First-principles data

Formula & Space group & Functional & Result \\
\hline
Ca$_{2}$Au$_{2}$O$_{7}$ & Fd$\bar{3}$m & r²SCAN & cell volume V 1096 Å³; number of formula units Z 8 \\
Cu6Ir3Pt & P-6m2 & GGA-PBEsol & cell volume V 128.6 Å³; number of atoms in the cell 10 \\